DFT results

formula	symmetry	case	experimental value	functional	remark	result
KCuRe2O8	P-3	-	-	DFT (r2SCAN)	-	size of the Cu NMR quadrupolar coupling C_Q 2.35 MHz; highest Cu NQR frequency 1.18 MHz; electric field gradient V_zz at Re 8.61 ×10²¹ V/m²; Re quadrupolar asymmetry parameter η_Q 0.00; size of the Re NMR quadrupolar coupling C_Q 404 MHz; highest Re NQR frequency 121 MHz
Zr5Si3 on InAlP2(110)	-	-	-	r2SCAN with HSE06 band edges	this method failed a lab check: a barrier's change between two contacts on one III–V crystal; this method failed a lab check: a barrier's change between two nitrides or other such compounds on Si or Ge	n-type Schottky barrier height 0.92 eV; p-type Schottky barrier height 1.32 eV
Sr2AuP2	C2/m	-	-	r2SCAN+rVV10	-	Au 5d orbital occupancy per atom 9.6; occupied Au 5d band centre relative to E_F -5.85 eV; P 3p orbital occupancy per atom 4.4; occupied P 3p band centre relative to E_F -3.21 eV
TaCrC	Pmmn	-	-	DFT (r2SCAN)	-	enthalpy of formation -0.3 eV/atom
AgNiZn2	P4/mmm	on the lattice of RhNiZn2	-	DFT (PBEsol)	-	lowest q = 0 optical phonon frequency ν_opt (minus sign if imaginary) 56.79 cm^-1
BaSiF6	R-3m, no. 166	-	density 4.29 g/cm³ (294 K)	DFT (r2SCAN)	-	hull distance 40 meV/atom; E_coh 5.30 eV/atom; density 4.36 g/cm³
MgCo6AsP3	P-6m2	Ir substituting for Co (4-fold site), 1 in 18	-	hybrid DFT (HSE06)	doubtful: the cell isn't fully relaxed	substitutional energy -0.4 eV
NpCeLi2Se4	P2/m, no. 10	-	-	DFT (r2SCAN)	-	minimum lithium–selenium bond distance d_min 2.89 angstrom; minimum neptunium–selenium bond distance d_min 2.94 angstrom; minimum cerium–selenium bond distance d_min 2.97 angstrom
PdSi2	Fm-3m, no. 225	on the lattice of PdAl2	-	hybrid DFT (HSE06)	-	computed band gap E_g 0.0 eV
ZrO2	P42/nmc	Zr 3d5/2 core level	-	hybrid DFT (HSE06)	-	E_B measured from E_VBM 177.94 eV
SnPdRh2	P4/mmm, no. 123	-	-	DFT (r2SCAN)	-	bare intraband plasma frequency ħω_p 4.99 eV; smallest principal Drude plasma energy ħω_p 4.65 eV; lowest plasmon energy ħω_pl 18.71 eV; quasi-static Q_LSPR (−ε_1/ε_2) at 633 nm 0.25; percentage of solar radiation absorbed by an opaque slab 37 %; T_lum (film thickness 10 nm) 19 %
covellite CuS	P63/mmc	electrons	-	HSE06 + spin-orbit coupling	-	thermopower S with 1e+18 carriers/cm³ at 600 K 9 μV/K; thermopower S with 1e+19 carriers/cm³ at 600 K 9 μV/K; thermopower S with 1e+21 carriers/cm³ at 600 K 13 μV/K
BiPrTl2S4	P2/m, no. 10	-	-	r2SCAN+rVV10	-	electron band mass 0.26 m_e
GaLaSrO4	Cmcm, no. 63	-	-	DFT (r2SCAN)	-	m*_h,b 2.0 m_e; effective mass of holes in the a direction 2.2 m_e; hole effective mass along [001] 3.4 m_e
AlCd2CuS4	I-4, no. 82	-	-	r2SCAN with the gap of HSE06, with independent particles	-	maximum principal index of refraction at λ = 1310 nm 2.36
ZrNa2K2S3Se	Cm, no. 8	-	-	DFT (r2SCAN)	-	V/N 35 Å³ per atom